## Ni2YZn2 in I4/mmm
r²SCAN results
E_hull: 65 meV per atom
atomization energy per atom: 3.62 eV atom⁻¹
density of states at the Fermi level: 0.51 per eV per atom
bare linear specific-heat coefficient γ_b: 6.00 mJ/(mol K²)
volumetric mass density: 7.10 g/cm^3

## BaCaP2Pd2 in P-3m1
r²SCAN results
E_hull: 29 meV per atom
atomization energy per atom: 4.27 eV atom⁻¹
density of states at the Fermi level: 0.58 per eV per atom
bare linear specific-heat coefficient γ_b: 8.16 mJ/(mol K²)
volumetric mass density: 5.68 g/cm^3

## Al2La5Ru3 in I2_13
r²SCAN results
E_hull: 0.0 meV per atom
atomization energy per atom: 5.05 eV atom⁻¹
density of states at the Fermi level: 0.64 per eV per atom
bare linear specific-heat coefficient γ_b: 15.2 mJ/(mol K²)
volumetric mass density: 7.09 g/cm^3

## Rh5W in Amm2
r²SCAN results
E_hull: 62 meV per atom
atomization energy per atom: 6.00 eV atom⁻¹
density of states at the Fermi level: 0.95 per eV per atom
bare linear specific-heat coefficient γ_b: 13.44 mJ/(mol K²)
volumetric mass density: 13.8 g/cm^3
spin-orbit-corrected formation energy per atom: -0.133 eV atom⁻¹

## ScRuPtGa in F-43m
r²SCAN results
E_hull: 0.0 meV per atom
atomization energy per atom: 5.57 eV atom⁻¹
density of states at the Fermi level: 0.10 per eV per atom
bare linear specific-heat coefficient γ_b: 0.96 mJ/(mol K²)
volumetric mass density: 11.26 g/cm^3
spin-orbit-corrected formation energy per atom: -0.851 eV atom⁻¹

## B4IrZr in Pbam
r²SCAN results
E_hull: 68 meV per atom
atomization energy per atom: 6.82 eV atom⁻¹
density of states at the Fermi level: 0.32 per eV per atom
bare linear specific-heat coefficient γ_b: 4.50 mJ/(mol K²)
volumetric mass density: 9.34 g/cm^3
spin-orbit-corrected formation energy per atom: -0.549 eV atom⁻¹

## AcB4Co4Y in P4/mmm
r²SCAN results
E_hull: 3 meV per atom
atomization energy per atom: 5.57 eV atom⁻¹
density of states at the Fermi level: 0.38 per eV per atom
bare linear specific-heat coefficient γ_b: 9.0 mJ/(mol K²)
volumetric mass density: 7.68 g/cm^3
spin-orbit-corrected formation energy per atom: -0.437 eV atom⁻¹

## La6RuRhPt2 in R3
r²SCAN results
E_hull: 56 meV per atom
atomization energy per atom: 5.41 eV atom⁻¹
density of states at the Fermi level: 0.69 per eV per atom
bare linear specific-heat coefficient γ_b: 16.2 mJ/(mol K²)
volumetric mass density: 7.79 g/cm^3
spin-orbit-corrected formation energy per atom: -0.720 eV atom⁻¹

## Au6Ca5In in Immm
r²SCAN results
E_hull: 60 meV per atom
atomization energy per atom: 3.54 eV atom⁻¹
density of states at the Fermi level: 0.50 per eV per atom
bare linear specific-heat coefficient γ_b: 14.2 mJ/(mol K²)
volumetric mass density: 9.08 g/cm^3
spin-orbit-corrected formation energy per atom: -0.756 eV atom⁻¹

## TbRhGe in Pnma
r²SCAN results
E_hull: 0.0 meV per atom
density of states at the Fermi level: 0.42 per eV per atom
bare linear specific-heat coefficient γ_b: 3.00 mJ/(mol K²)
volumetric mass density: 9.87 g/cm^3

## Cs3F9KPb2 in P-3m1
r²SCAN results
E_hull: 24 meV per atom
atomization energy per atom: 3.80 eV atom⁻¹
density of states at the Fermi level: 0.19 per eV per atom
bare linear specific-heat coefficient γ_b: 6.8 mJ/(mol K²)
volumetric mass density: 5.18 g/cm^3
spin-orbit-corrected formation energy per atom: -2.663 eV atom⁻¹

## MnPt2Ti in P4/mmm
r²SCAN results
E_hull: 18 meV per atom
atomization energy per atom: 5.68 eV atom⁻¹
density of states at the Fermi level: 0.74 per eV per atom
bare linear specific-heat coefficient γ_b: 7.00 mJ/(mol K²)
volumetric mass density: 13.82 g/cm^3
spin-orbit-corrected formation energy per atom: -0.851 eV atom⁻¹

## BaMgAg4Zn2 in R-3m
r²SCAN results
E_hull: 107 meV per atom
atomization energy per atom: 2.39 eV atom⁻¹
density of states at the Fermi level: 0.44 per eV per atom
bare linear specific-heat coefficient γ_b: 8.24 mJ/(mol K²)
volumetric mass density: 6.98 g/cm^3

## In8Ni7Pr4 in Cmmm
r²SCAN results
E_hull: 2 meV per atom
density of states at the Fermi level: 0.51 per eV per atom
bare linear specific-heat coefficient γ_b: 22.6 mJ/(mol K²)
volumetric mass density: 8.20 g/cm^3

## Fe8ScY3 in R3m
r²SCAN results
E_hull: 51 meV per atom
atomization energy per atom: 4.48 eV atom⁻¹
density of states at the Fermi level: 1.07 per eV per atom
bare linear specific-heat coefficient γ_b: 30.2 mJ/(mol K²)
volumetric mass density: 6.52 g/cm^3

## Ga2MgNi2Y in P-3m1
r²SCAN results
E_hull: 37 meV per atom
atomization energy per atom: 3.97 eV atom⁻¹
density of states at the Fermi level: 0.62 per eV per atom
bare linear specific-heat coefficient γ_b: 8.82 mJ/(mol K²)
volumetric mass density: 6.17 g/cm^3